AlB2-type niobium diboride, -1% [0001] uniaxial strain by DFT-LDA -> D(E) averaged from about 0.2 eV below to about 0.2 eV above EF 0.325 states/eV per atom, mean Fermi speed 8.345 10⁵ m/s
zirconium carbide (Fm-3m, No. 225), lattice parameters set to TiC values by WC -> D(E) averaged from about 0.2 eV below to about 0.2 eV above EF 0.124 states/eV per atom
Ta2TiC3 (I4/mmm, No. 139) by GGA-PBEsol -> D(E) averaged from about 0.2 eV below to about 0.2 eV above EF 0.308 states/eV per atom, orientationally averaged unscreened plasma frequency 6.748 eV, free-carrier plasma energy in the ab plane 6.776 eV, ħω_p,c 6.692 eV, direction-averaged ρλ 8.574 10⁻¹⁶ Ω m², ab-plane ρ × λ 8.662 10⁻¹⁶ Ω m²
LiRhAl2 (Fm-3m, No. 225), lattice parameters set to LiRhGa2 values by rSCAN -> D(E) averaged from about 0.2 eV below to about 0.2 eV above EF 0.351 states/eV per atom, mean Fermi speed 8.499 10⁵ m/s
yttrium disilicide (P6/mmm, No. 191) by GGA-PBE -> D(E) averaged from about 0.2 eV below to about 0.2 eV above EF 0.606 states/eV per atom, mean Fermi speed 6.795 10⁵ m/s
body-centered cubic vanadium, +0.75% (110) biaxial strain by optB88-vdW -> D(E) averaged from about 0.2 eV below to about 0.2 eV above EF 1.823 states/eV per atom, mean Fermi speed 3.898 10⁵ m/s, elastic strain energy 0.561 meV atom⁻¹, average of the two in-plane principal stresses (tension taken as positive) 0.826 GPa
Nb2AlC MAX phase, +1.2% [0001] uniaxial strain by GGA-PBEsol -> D(E) averaged from about 0.2 eV below to about 0.2 eV above EF 0.401 states/eV per atom, elastic strain energy 1.475 meV atom⁻¹, uniaxial stress (tension positive) 2.786 GPa
CSiGe2 (P-4m2) by GGA-PBEsol -> D(E) averaged from about 0.2 eV below to about 0.2 eV above EF 0.072 states/eV per atom, Hill-averaged shear modulus GH 75.64 GPa, Hill-averaged Young's modulus 184.9 GPa, C11 204.7 GPa, C12 50.73 GPa, C13 70.48 GPa